Computed values

ScLiK2Br6 (space group Fm-3m) / r2SCAN+rVV10 / ΔE_hull: 28 meV/atom / cohesion energy: 3.57 eV atom⁻¹ / mass density: 3.45 g/cm^3
Ba5Ga6O14 (space group Cmc21) / r²SCAN / mean atomic volume: 16 Å^3/atom
orthorhombic ytterbium orthoaluminate, at 600 K / r²SCAN / upper cut-off frequency enclosing 50% of the integrated spectral thermal conductivity κ(ω) for 100 nm grains: 83 cm^-1 / upper cut-off frequency enclosing 90% of the integrated spectral thermal conductivity κ(ω) for 100 nm grains: 471 cm^-1
CuSe3Br (space group Pmna) / SCAN, Reuss's bound, as under hydrostatic pressure / bulk modulus B: 16 GPa
GaAl2P2Sb (space group I-4m2), at 1 GPa / PET-OMat-S (machine-learned potential) / average κ_L at 300 K: 22.43 W/(m K) / κ_lat ⊥ c at 300 K: 26.51 W/(m K) / isotopically pure lattice thermal conductivity κ_pure at 300 K, averaged over x, y and z: 22.98 W/(m K)
CuCsPSe3 (space group P21/c) / r2SCAN+rVV10 shifted to the HSE06 gap / principal refractive index at 589 nm (axis inclined 29° to c): 2.41 / n_b(589 nm): 2.52 / principal refractive index at 589 nm (41° from a): 2.70
Sn2Ni2TaY (space group Pmn21) / r²SCAN / effective electron mass in the c direction: 0.41 m₀ / a-axis electron effective mass: 0.69 m₀ / m_e*[010]: 1.2 m₀
tantalum diphosphide (space group C2/m) / r²SCAN / 44 component of the elastic stiffness tensor in Voigt notation: 149 GPa / 55 component of the elastic stiffness tensor in Voigt notation: 119 GPa / 66 component of the elastic stiffness tensor in Voigt notation: 107 GPa / 15 component of the elastic stiffness tensor in Voigt notation: -4.7 GPa / 25 component of the elastic stiffness tensor in Voigt notation: 17.7 GPa / 35 component of the elastic stiffness tensor in Voigt notation: -2.1 GPa
Sn4Co5Zr18 (space group Pm), 119Sn Mössbauer spectrum / r²SCAN / average isomer shift relative to CaSnO3 or SnO2: 1.77 mm/s
Fe3Sc2Si3 (space group C2/m), no spin / r²SCAN / formation energy from the elements: -0.4 eV atom⁻¹
Be3MgP2N6 (space group P1) / LDA / mean atomic volume: 8 Å^3/atom
C12H10N2Te2 (space group P1) / r2SCAN+D3(BJ)-ATM+SOC (remark: doubtful: the cell isn't fully relaxed) / hole effective mass (harmonic mean over directions): 6.199 m₀
PtV3C (space group Pm-3m) / r²SCAN / real relative permittivity (n² − k²) at 633 nm: -0.04 / imaginary part of the relative permittivity at 633 nm: 26
FeCoS4 (space group P21/c) / r²SCAN / formation energy from the elements: -0.5 eV atom⁻¹
Ga2InCuLa (space group Imm2) / GGA-PBEsol / mean atomic volume: 20 Å^3/atom
SiHBr3 (space group P63), at 2 GPa / r2SCAN+D3(BJ) / calculated energy band gap: 4.9 eV